Computed values

Cr3CoIr4 (I4/mmm) by r2SCAN+SOC => magnetic anisotropy constant K -15.3 MJ/m³
MnPd4Sn (C2/m) by r2SCAN+SOC => magnetic anisotropy constant K 0.35 MJ/m³, E_MAE 0.20 meV per magnetic atom
Mn2AuGe2 (Pmma) by r2SCAN+SOC => magnetic anisotropy constant K 0.66 MJ/m³, E_MAE 0.17 meV per magnetic atom, μ₀H_a 3.8 T, κ (magnetic hardness) 2.05, theoretical maximum energy product 39 kJ/m³, net spin magnetization 0.44 T
PdPt2Ag (R-3m) by r2SCAN+SOC => magnetic anisotropy constant K -1.01 MJ/m³, E_MAE -0.39 meV per magnetic atom, net spin magnetization 0.10 T
CoPd2Pt6 (P-6m2) by r2SCAN+SOC => magnetic anisotropy constant K 3.42 MJ/m³, E_MAE 2.9 meV per magnetic atom
Co2RuZnC (P4/mmm) by r2SCAN+SOC => magnetic anisotropy constant K -1.72 MJ/m³, E_MAE -0.30 meV per magnetic atom
WFeRuZn (F-43m) by r2SCAN+SOC => magnetic anisotropy constant K -1.66 MJ/m³, E_MAE -0.56 meV per magnetic atom
NiMn3O8 (R-3m) by r2SCAN+SOC => magnetic anisotropy constant K -0.27 MJ/m³, E_MAE -0.071 meV per magnetic atom
CaMnPtGe2 (I-4m2) by r2SCAN+SOC => magnetic anisotropy constant K 1.63 MJ/m³, E_MAE 0.94 meV per magnetic atom
MnThI6 (P-31m) by r2SCAN+SOC => magnetic anisotropy constant K 0.013 MJ/m³, E_MAE 0.028 meV per magnetic atom
Cs3MnO4 (Imm2) by r2SCAN+SOC => magnetic anisotropy constant K 0.0061 MJ/m³, E_MAE 0.0072 meV per magnetic atom, net spin magnetization 0.12 T
YVO3 (Imma) by r2SCAN+SOC => magnetic anisotropy constant K 0.080 MJ/m³, E_MAE 0.028 meV per magnetic atom
Ti3CrRu4 (P4/mmm) by r2SCAN+SOC => magnetic anisotropy constant K 0.43 MJ/m³, E_MAE 0.30 meV per magnetic atom
Y2FePtC (P4/mmm) by r2SCAN+SOC => magnetic anisotropy constant K -5.40 MJ/m³, E_MAE -3.0 meV per magnetic atom
Ba2InWO6 (I4/mmm) by r2SCAN+SOC => magnetic anisotropy constant K -7.20 MJ/m³, E_MAE -6.4 meV per magnetic atom
MnRhPt2 (P4/mmm) by r2SCAN+SOC => magnetic anisotropy constant K -5.19 MJ/m³, E_MAE -1.9 meV per magnetic atom
La2ZnMnO6 (C2/m) by r2SCAN+SOC => magnetic anisotropy constant K 0.035 MJ/m³, E_MAE 0.025 meV per magnetic atom
Co13Ni3 (Amm2) by r2SCAN+SOC => magnetic anisotropy constant K 0.40 MJ/m³, E_MAE 0.027 meV per magnetic atom, μ₀H_a 0.58 T, κ (magnetic hardness) 0.41, theoretical maximum energy product 534 kJ/m³, net spin magnetization 1.74 T
Hf2Co2Ga (P4/mbm) by r2SCAN+SOC => magnetic anisotropy constant K 0.29 MJ/m³, E_MAE 0.072 meV per magnetic atom
BaCrN3 (P21/m) by r2SCAN+SOC => magnetic anisotropy constant K 0.068 MJ/m³, E_MAE 0.032 meV per magnetic atom, net spin magnetization 0.16 T
Hf4Mn2In5 (P2/m) by r2SCAN+SOC => magnetic anisotropy constant K 0.11 MJ/m³, E_MAE 0.075 meV per magnetic atom, μ₀H_a 1.2 T, κ (magnetic hardness) 1.59, theoretical maximum energy product 11 kJ/m³, net spin magnetization 0.23 T
V2Rh3Pt3 (P-6m2) by r2SCAN+SOC => magnetic anisotropy constant K 1.49 MJ/m³, E_MAE 1.0 meV per magnetic atom
C20H30Cl2MnN8O4 (P-1) by r2SCAN+SOC => magnetic anisotropy constant K 0.0080 MJ/m³, E_MAE 0.031 meV per magnetic atom
SrCoAgP (P4/nmm) by r2SCAN+SOC => magnetic anisotropy constant K -0.25 MJ/m³, E_MAE -0.13 meV per magnetic atom
CrCoRu2 (P4/mmm) by r2SCAN+SOC => magnetic anisotropy constant K 1.61 MJ/m³, E_MAE 0.26 meV per magnetic atom, net spin magnetization 0.09 T
ScZrCo2 (P4/mmm) by r2SCAN+SOC => magnetic anisotropy constant K 0.089 MJ/m³, μ₀H_a 1.0 T, κ (magnetic hardness) 1.55, theoretical maximum energy product 9 kJ/m³, net spin magnetization 0.22 T
FeGeAsO (P4/nmm) by r2SCAN+SOC => magnetic anisotropy constant K -2.70 MJ/m³, E_MAE -1.3 meV per magnetic atom
WMn3Pd12 (P4/mmm) by r2SCAN+SOC => magnetic anisotropy constant K 0.60 MJ/m³, E_MAE 0.30 meV per magnetic atom, μ₀H_a 2.2 T, κ (magnetic hardness) 1.25, theoretical maximum energy product 97 kJ/m³, net spin magnetization 0.70 T
Ti3V (Fm-3m) by r2SCAN+SOC => magnetic anisotropy constant K 0.0001 MJ/m³, E_MAE 0.00 meV per magnetic atom
MnNi5 (P4/mmm) by r2SCAN+SOC => magnetic anisotropy constant K -0.58 MJ/m³, E_MAE -0.059 meV per magnetic atom
YNi4Pt8 (I4/mmm) by r2SCAN+SOC => magnetic anisotropy constant K -2.06 MJ/m³, E_MAE -0.62 meV per magnetic atom, net spin magnetization 0.34 T
ScMnNiP2 (I-4m2) by r2SCAN+SOC => magnetic anisotropy constant K -0.87 MJ/m³, E_MAE -0.37 meV per magnetic atom